Computed values

crystal & space group & theory & formation energy from the elements [eV/atom] \\
\hline
monoclinic BaPb4Zr2Ti3O15 & Pm & r²SCAN & -2.8 \\
cubic Ca3GaO & Pm-3m & DFT-LDA & -1.6 \\